* RbLu(NO3)4 (P-421c): HSE06 net moment per formula unit 0.00 μB